First-principles data

| Formula | Symmetry | System | Method | Result |
|---|---|---|---|---|
| Sc2InAlN4 | R-3m, #166 | +1.5% biaxial strain in the (0001) plane | DFT (PBEsol) | lowest ω_opt(Γ) (< 0 if imaginary) 115.8 cm⁻¹; mean phonon thermal conductivity κph at a temperature of 300 K 6.788 W/(m·K); phonon thermal conductivity perpendicular to the c-axis at 300 K 7.700 W/(m·K); c-axis component of the lattice thermal conductivity tensor at 300 K 4.963 W/(m·K); Tr(κL)/3 at 300 K with zero isotopic mass variance 6.791 W/(m·K) |
| SrCaSn2TeS3 | Pm, #6 | - | r2SCAN meta-GGA | lowest ω_opt(Γ) (< 0 if imaginary) 43.36 cm⁻¹ |
| In4NSb3 | P3m1, #156 | - | SevenNet-0 (machine-learned potential) | lowest ω_opt(Γ) (< 0 if imaginary) 19.63 cm⁻¹ |
| LaOBr | P4/nmm | at 0.5 GPa | r2SCAN meta-GGA | lowest ω_opt(Γ) (< 0 if imaginary) 92.61 cm⁻¹ |
| LaTi2Ni | P4/mmm, #123 | on the lattice of LaSc2Ni | BEEF-vdW | lowest ω_opt(Γ) (< 0 if imaginary) 26.44 cm⁻¹ |
| MnRu2Bi | Fm-3m, #225 | on the lattice of MnRu2Sb | HSE06 hybrid DFT | lowest ω_opt(Γ) (< 0 if imaginary) 197.1 cm⁻¹ |
| InGa6P5As2 | R3m | -2.25% uniaxial strain along [11-20], other dimensions held | DFT (PBEsol) | lowest ω_opt(Γ) (< 0 if imaginary) 32.10 cm⁻¹ |
| Mg3CdTe4 | P-4m2, #115 | - | PET-OMAD-S (machine-learned potential) | lowest ω_opt(Γ) (< 0 if imaginary) 32.15 cm⁻¹ |
| TaVTi4Ga2 | I4/mmm, #139 | +2% biaxial strain in the (001) plane, other dimensions held | DFT (PBEsol) | lowest ω_opt(Γ) (< 0 if imaginary) 70.28 cm⁻¹ |
| Rh2Ga2Ge | P-3m1, #164 | on the lattice of Co2Ga2Ge | DFT (PBEsol) | lowest ω_opt(Γ) (< 0 if imaginary) 152.5 cm⁻¹ |
| Au2SnS3 | Cc, #9 | - | DFT (PBEsol) | lowest ω_opt(Γ) (< 0 if imaginary) 26.05 cm⁻¹ |
| YPdZn2Al | Imm2, #44 | - | MACE-MPA-0 (machine-learned potential) | lowest ω_opt(Γ) (< 0 if imaginary) 81.08 cm⁻¹ |
| Ga2B5N6P | R3m | - | PET-MAD-S 1.6 (machine-learned potential) | lowest ω_opt(Γ) (< 0 if imaginary) 87.72 cm⁻¹ |
| Cd3ZnS4 | P-4m2 | - | DFT (PBEsol) | lowest ω_opt(Γ) (< 0 if imaginary) 44.10 cm⁻¹; mean phonon thermal conductivity κph at a temperature of 300 K 9.678 W/(m·K); phonon thermal conductivity perpendicular to the c-axis at 300 K 10.03 W/(m·K); c-axis component of the lattice thermal conductivity tensor at 300 K 8.985 W/(m·K); Tr(κL)/3 at 300 K with zero isotopic mass variance 10.08 W/(m·K) |
| SrRh2As2 | I4/mmm, #139 | +3.6% uniaxial strain along [001], other dimensions held | DFT (PBEsol) | lowest ω_opt(Γ) (< 0 if imaginary) 87.88 cm⁻¹ |
| Be3ZnO4 | I-42m | - | DFT (PBEsol) | lowest ω_opt(Γ) (< 0 if imaginary) 244.2 cm⁻¹; mean phonon thermal conductivity κph at a temperature of 300 K 41.60 W/(m·K); phonon thermal conductivity perpendicular to the c-axis at 300 K 41.32 W/(m·K); c-axis component of the lattice thermal conductivity tensor at 300 K 42.15 W/(m·K); Tr(κL)/3 at 300 K with zero isotopic mass variance 43.88 W/(m·K) |